Calculated properties

When oP10-CrB4 is calculated with revTPSS, the conventional cell volume is 72.20 Å³ and the number of atoms in the cell is 10.
When CaGe2F6 (P42/m) is calculated with DFT-PBE, the unit cell volume (Z = 2) is 466.4 Å³.
When Al6NAs5 (R3) is calculated with DFT-PBEsol, the cell volume (hexagonal axes, 36 atoms) is 722.8 Å³.
When Pd3PtAu (P2_1/c) is calculated with DFT-r2SCAN, the cell volume (Z = 4) is 310.0 Å³ and the volume per atom is 15.50 Å³.
When IrCuC4 (Cmmm) is calculated with vdW-DF, the unit cell volume is 140.0 Å³, the number of formula units Z is 2 and the volume per atom is 11.67 Å³.
We ran DFT-r2SCAN on Fe2NiSn3 (Cmmm) (remark: doubtful) and found that its cell volume is 216.2 Å³ and its number of formula units Z is 2.
We ran DFT-r2SCAN on Pt5AlP (P4/mmm) and found that its unit cell volume (7 atoms) is 104.6 Å³.
When Mn2Ni2N (I4/mmm) is calculated with DFT-PBE, the volume of the unit cell is 107.4 Å³ and the number of atoms in the cell is 10.
We ran DFT-PBEsol on GeSi4C (P3m1) and found that its unit cell volume (6 atoms) is 102.2 Å³.
We ran r2SCAN+SOC on Cd3SSe2 (Imm2) and found that its unit-cell volume (Z = 2) is 331.4 Å³.
When CuAsCl4 (C2/m) is calculated with PET-OMat-S+D3(BJ) (machine-learned potential), the unit-cell volume (12 atoms) is 270.9 Å³.
When Ba2LuBiO6 (Fm-3m) is calculated with DFT-HSE06, the unit cell volume (40 atoms) is 618.0 Å³.
We ran PET-OMAD-S (machine-learned potential) on Sc2C (P-3m1) and found that its volume of the unit cell (Z = 1) is 52.64 Å³.
We ran DFT-PBE on SnCO4 (I-4) and found that its unit cell volume is 157.7 Å³ and its number of atoms in the cell is 12.
When GeO2 (Pccn) is calculated with rigid-ion Morse (force field), the volume of the conventional unit cell (Z = 8) is 406.6 Å³.
We ran r2SCAN+rVV10 on LaCuSe2 (P2_1/c) and found that its cell volume V is 367.2 Å³ and its number of formula units Z is 4.
When RbCd4As3 (C2/m) is calculated with PET-OMAD-S (machine-learned potential), the unit cell volume is 423.7 Å³, the number of formula units Z is 2 and the volume per atom is 26.48 Å³.
When Li2In2SiSe6 (Cc) is calculated with rVV10, the cell volume V (Z = 4) is 1146 Å³.
We ran DFT-r2SCAN on AgIn (Fd-3m) and found that its unit-cell volume (16 atoms) is 336.8 Å³.
When full-Heusler MnFe2Si is calculated with DFT (LDA), the unit cell volume is 163.5 Å³, the number of formula units Z is 4 and the volume per atom is 10.22 Å³.
We ran r2SCAN+D3(BJ)-ATM on Na2H2ClF3 (Pm) and found that its volume of the conventional unit cell (8 atoms) is 109.5 Å³.
We ran PET-OMat-S (machine-learned potential) on Ca2Ni3As (R-3m) and found that its volume of the unit cell (hexagonal axes, Z = 3) is 290.3 Å³ and its volume per atom is 16.13 Å³.
When CO2 (P6222) is calculated with rev-vdW-DF2, the unit cell volume is 74.11 Å³ and the number of atoms in the cell is 9.
When Zn2SSe (P3m1) is calculated with Stillinger-Weber (force field), the unit cell volume is 256.3 Å³, the number of atoms in the cell is 12 and the volume per atom is 21.36 Å³.
When face-centered tetragonal In is calculated with DFT-r2SCAN, the volume of the conventional unit cell (2 atoms) is 52.50 Å³ and the volume per atom is 26.25 Å³.
When CsCl-type SnTe is calculated with HSEsol, the unit cell volume (Z = 1) is 54.72 Å³.
When NbVP2 (Imm2) is calculated with SevenNet-0 (machine-learned potential), the unit cell volume (Z = 2) is 118.8 Å³.
We ran DFT (LDA) on CuSiN2 (P-6m2) and found that its cell volume (Z = 1) is 41.10 Å³.
We ran HSE06+D3(BJ) on SnVS4 (R3m) and found that its unit-cell volume (hexagonal axes) is 337.9 Å³ and its number of atoms in the cell is 18.
When ScZrTcPt (F-43m) is calculated with DFT-r2SCAN, the cell volume (16 atoms) is 279.8 Å³.
We ran DFT-PBE on FeSi-type RuSi and found that its unit cell volume is 106.6 Å³, its number of atoms in the cell is 8 and its volume per atom is 13.32 Å³.
We ran HISS on CuFeSb (P4/nmm) and found that its unit cell volume (Z = 2) is 99.34 Å³ and its volume per atom is 16.56 Å³.